Computed values

Within rVV10, a 2D sheet of Hf2TaSe6 (R-3) (number of layers: 4) is found to have a cleaving energy of 0.5 J/m2.

Within r2SCAN meta-GGA, Zn2P2S7 (C2) is found to have a nearest-neighbour P–S distance of 2.00 Å and a nearest-neighbour Zn–S distance of 2.31 Å.

Within rev-vdW-DF2, CrTe5 (Cmcm) (remark: doubtful: it includes the strain energy of another functional's geometry) is found to have a formation energy per atom of 0.1 eV atom⁻¹.

GaZr4Se8 (R-3m) was studied in r2SCAN+rVV10, where its σ_abs/V for a small spherical nanoparticle in water at λ = 400–700 nm equals 14 μm²/μm³ and its σ_abs/V for a small spherical nanoparticle in water at λ = 700–1350 nm equals 2.8 μm²/μm³.

Within r2SCAN meta-GGA, Li4YTaO6 (C2) is found to have an effective electron mass at 6° to the [101] direction of 1.2 mₑ, a conduction-band effective mass along b of 1.3 mₑ and an effective electron mass at 9° to the [10−1] direction of 2.1 mₑ.

Within r2SCAN+rVV10, PuOCl4 (I4/m) is found to have an energy separation to the next valence band of the same spin of 0.28 eV.

Within r2SCAN+rVV10, monolayer HfS2 on NiTe2 is found to have an unrelaxed work of adhesion of 0.277 J/m2, a vertical separation dz at the interface of 3.377 Å, a work function Φ of the contact of 4.646 eV and a ΔE_vac on adding the sheet of 0.515 eV.

Within r2SCAN meta-GGA, Ba2AgGeSi2 (Fmmm) is found to have a DOS(EF) of 0.17 per eV per atom.

Cr5Si3B (P6_3/mcm) was studied in r2SCAN meta-GGA, where its electric field gradient Vzz at Si equals -3.38 ×10²¹ V/m², its Si-site field-gradient asymmetry parameter equals 0.88, its electric field gradient Vzz at B equals 0.56 ×10²¹ V/m², its B-site field-gradient asymmetry parameter equals 0.00, its magnitude of the B quadrupole coupling constant equals 0.546 MHz and its highest nuclear quadrupole resonance frequency of boron equals 0.273 MHz.

Within r2SCAN meta-GGA, HfNb2P (Cmcm) is found to have a theoretical E_gap of 0.0 eV.

Within DFT (PBEsol), SrPt4Sb6 (C2/c) is found to have a formation energy per atom of -0.6 eV atom⁻¹.

Within Stillinger-Weber (force field), Cd3HgS3Se (R3m) is found to have a lowest optical phonon frequency at Γ (imaginary shown as negative) of 95.24 cm^-1.

Bi2SeCl2 (C2/m) was studied in r2SCAN+rVV10, where its average Bader volume per Bi atom equals 27.7 Å³, its average Bader volume per Se atom equals 29.6 Å³ and its average Bader volume per Cl atom equals 31.5 Å³.

Within r2SCAN meta-GGA, BaNi8As4 (I4/m) is found to have a formation energy per atom of -0.5 eV atom⁻¹.

CeS2 (P2_1/c) was studied in r2SCAN meta-GGA, where its Ce 5d projected DOS at the Fermi level (states/eV per Ce atom) equals 0.002, its Ce 4f projected DOS at the Fermi level (states/eV per Ce atom) equals 0.082 and its S 3p projected DOS at the Fermi level (states/eV per S atom) equals 0.001.

Within r2SCAN meta-GGA, NaAmNb4O12 (I4/mmm) is found to have a site-resolved magnetic moment (Am) of 5.68 μ_B.

Within r2SCAN+rVV10, TiAl3(112) on KTbS2(10-14) (remark: this method failed a lab check: work of separation) is found to have a W_sep of 0.683 J/m2.

Within DFT (PBEsol), ordered Mg0.5Zn0.5S (P3m1) (biaxially strained by +2.4% in the (0001) plane, cell otherwise fixed) is found to have a total energy per atom referenced to zero strain of 9.736 meV atom⁻¹ and a mean in-plane normal stress in the tension-positive convention of 3.313 GPa.

RhPd4Pt3 (Pmm2) was studied in r2SCAN meta-GGA, where its shear modulus equals 73.0 GPa, its Young's modulus E equals 197 GPa, its negative ratio of transverse to axial strain equals 0.35, its crystal density equals 15.4 g cm⁻³, its modulus of hydrostatic compression equals 217 GPa and its A^U equals 0.95.

LiLuNiSn (F-43m) was studied in SevenNet-l3i5 (machine-learned potential), where its longitudinal wave velocity of the polycrystalline aggregate equals 4.092 km s⁻¹, its transverse elastic wave velocity in the polycrystal equals 2.120 km s⁻¹ and its Debye temperature derived from elastic moduli equals 276.1 K.

AcSBr (P4/nmm) was studied in DFT (PBEsol), where its mean atomic volume equals 31 Å³/atom.

Within DFT (PBEsol), HfCrAl6 (P4/mmm) (spins 120° spiral) is found to have a mean atomic volume of 15 Å³/atom.

KRe7O17(PO4)2 (Cm) was studied in r2SCAN meta-GGA, where its DOS at the Fermi level (SOC included) equals 0.25 per eV per atom.

Ca2YS3 (Immm) was studied in r2SCAN meta-GGA, where its mean atomic volume equals 22 Å³/atom.